Computed values

We ran HSE06 on an atomically thin sheet of ordered SnSe0.5Te0.5 and found that its freestanding-film absorptance A(589 nm) is 27.23 % and its freestanding-film absorptance A(193 nm) is 8.558 %.